As2TeSe2 in C2/m, holes / r2SCAN + spin-orbit coupling (remark: The undoped crystal's own electrons and holes change the coefficient by 10 μV/K or more up to 10¹⁸ per cm³ at 600 K and up to 10¹⁹ at 900 K, and the second set's often at heavier doping and lower temperature too. Those values, of which some even have their sign reversed, hang on the gap, and on giving electrons and holes the same relaxation time. r2SCAN usually makes a gap too narrow. HSE06 gives these bands a gap of 0.91 eV) / Seebeck coefficient at 900 K (doping 1e+18 per cm³): -193 μV/K / Seebeck coefficient at 900 K (doping 1e+19 per cm³): 369 μV/K / Seebeck coefficient at 900 K (doping 1e+20 per cm³): 329 μV/K / Seebeck coefficient at 900 K (doping 1e+21 per cm³): 156 μV/K
CaHBr in P4/nmm, positive charge carriers (holes) / r2SCAN + spin-orbit coupling / Seebeck coefficient at 900 K (doping 1e+18 per cm³): 769 μV/K / Seebeck coefficient at 900 K (doping 1e+19 per cm³): 571 μV/K / Seebeck coefficient at 900 K (doping 1e+20 per cm³): 378 μV/K / Seebeck coefficient at 900 K (doping 1e+21 per cm³): 212 μV/K
lakargiite (CaZrO3), positive charge carriers (holes) / r2SCAN + spin-orbit coupling / Seebeck coefficient at 900 K (doping 1e+18 per cm³): 916 μV/K / Seebeck coefficient at 900 K (doping 1e+19 per cm³): 718 μV/K / Seebeck coefficient at 900 K (doping 1e+20 per cm³): 520 μV/K / Seebeck coefficient at 900 K (doping 1e+21 per cm³): 324 μV/K
Cs3GeF7 in P4/mbm, conduction electrons / r2SCAN + spin-orbit coupling / Seebeck coefficient at 900 K (doping 1e+18 per cm³): -562 μV/K / Seebeck coefficient at 900 K (doping 1e+19 per cm³): -365 μV/K / Seebeck coefficient at 900 K (doping 1e+20 per cm³): -179 μV/K
Ta2O5 in Pmmn, electrons / HSE06 + spin-orbit coupling / Seebeck coefficient at 900 K (doping 1e+18 per cm³): -679 μV/K / Seebeck coefficient at 900 K (doping 1e+19 per cm³): -481 μV/K / Seebeck coefficient at 900 K (doping 1e+20 per cm³): -288 μV/K / Seebeck coefficient at 900 K (doping 1e+21 per cm³): -124 μV/K
Ba3Sc2TeO9 in P63mc, holes / HSE06 + spin-orbit coupling / Seebeck coefficient at 900 K (doping 1e+18 per cm³): 825 μV/K / Seebeck coefficient at 900 K (doping 1e+19 per cm³): 627 μV/K / Seebeck coefficient at 900 K (doping 1e+20 per cm³): 430 μV/K / Seebeck coefficient at 900 K (doping 1e+21 per cm³): 240 μV/K
CuAl3As2Se2 in P-4m2, positive charge carriers (holes) / r2SCAN + spin-orbit coupling (remark: The undoped crystal's own electrons and holes change the coefficient by 10 μV/K or more up to 10¹⁸ per cm³ at 900 K, and the second set's often at heavier doping and lower temperature too. Those values hang on the gap, and on giving electrons and holes the same relaxation time. r2SCAN usually makes a gap too narrow. HSE06 gives these bands a gap of 1.97 eV) / Seebeck coefficient at 900 K (doping 1e+18 per cm³): 749 μV/K / Seebeck coefficient at 900 K (doping 1e+19 per cm³): 563 μV/K / Seebeck coefficient at 900 K (doping 1e+20 per cm³): 366 μV/K / Seebeck coefficient at 900 K (doping 1e+21 per cm³): 175 μV/K
LiHoGe in P-62m, conduction electrons / r2SCAN + spin-orbit coupling (remark: The undoped crystal's own electrons and holes change the coefficient by 10 μV/K or more up to 10²⁰ per cm³ at 300 K, up to 10²⁰ at 600 K and up to 10²⁰ at 900 K, and the second set's often at heavier doping and lower temperature too. Those values hang on the overlap, and on giving electrons and holes the same relaxation time. r2SCAN can close a real gap. In the DFT code and without spin-orbit coupling, HSE06 gives these bands no gap) / Seebeck coefficient at 900 K (doping 1e+18 per cm³): -26 μV/K / Seebeck coefficient at 900 K (doping 1e+19 per cm³): -28 μV/K / Seebeck coefficient at 900 K (doping 1e+20 per cm³): -47 μV/K / Seebeck coefficient at 900 K (doping 1e+21 per cm³): -42 μV/K
Ba2Ta2O7 in Cmcm, positive charge carriers (holes) / r2SCAN + spin-orbit coupling / Seebeck coefficient at 900 K (doping 1e+18 per cm³): 832 μV/K / Seebeck coefficient at 900 K (doping 1e+19 per cm³): 633 μV/K / Seebeck coefficient at 900 K (doping 1e+20 per cm³): 436 μV/K / Seebeck coefficient at 900 K (doping 1e+21 per cm³): 243 μV/K
BaAl4O7 in C2/c, positive charge carriers (holes) / r2SCAN + spin-orbit coupling / Seebeck coefficient at 900 K (doping 1e+18 per cm³): 728 μV/K / Seebeck coefficient at 900 K (doping 1e+19 per cm³): 530 μV/K / Seebeck coefficient at 900 K (doping 1e+20 per cm³): 330 μV/K / Seebeck coefficient at 900 K (doping 1e+21 per cm³): 119 μV/K
Na5WO4N in Cmc21, holes / r2SCAN + spin-orbit coupling (remark: The holes are so heavy that they may hop rather than move in bands, which the calculation assumes) / Seebeck coefficient at 900 K (doping 1e+18 per cm³): 924 μV/K / Seebeck coefficient at 900 K (doping 1e+19 per cm³): 725 μV/K / Seebeck coefficient at 900 K (doping 1e+20 per cm³): 527 μV/K / Seebeck coefficient at 900 K (doping 1e+21 per cm³): 330 μV/K
AlSiTe in R-3m, positive charge carriers (holes) / HSE06 + spin-orbit coupling / Seebeck coefficient at 900 K (doping 1e+18 per cm³): 549 μV/K / Seebeck coefficient at 900 K (doping 1e+19 per cm³): 353 μV/K / Seebeck coefficient at 900 K (doping 1e+20 per cm³): 169 μV/K